monoclinic Au<sub>5</sub>Fe (C2/m)
functional: EAM (force field)
unit-cell volume (12 atoms): 191.8 Å³
volume per atom: 15.98 Å³

Ti3Mo3Ga2 (R32)
functional: r²SCAN
unit-cell volume (hexagonal axes): 371.5 Å³
number of atoms in the cell: 24

cubic ordered TaPtAl<sub>0.25</sub>In<sub>0.75</sub> (P-43m)
functional: r²SCAN+SOC
unit cell volume: 235.1 Å³
number of atoms in the cell: 12
volume per atom: 19.59 Å³

tetragonal CdCaSr (P4/nmm)
functional: GGA-PBEsol
unit-cell volume (6 atoms): 215.3 Å³
volume per atom: 35.88 Å³